Calculated properties

[r2SCAN+rVV10] Hf4BTe5 in C2/m: average interband ε₂ between 800 and 2500 nm = 16